DFT results

We ran r2SCAN meta-GGA on crystalline HfNbC$_2$ deposited on Al$_2$O$_3$, interfacial oxygen 7 nm⁻² (remark: a learned potential made the glass; this method failed its lab check) and found that its effective work function is 4.015 eV.
When BiSbTeSe$_2$ [R3m, no. 160] is calculated with r2SCAN+rVV10, the layer strain when freed is -0.4 %, the layer spacing in the crystal is 9.94 Å and the shortest contact between layers is 3.79 Å.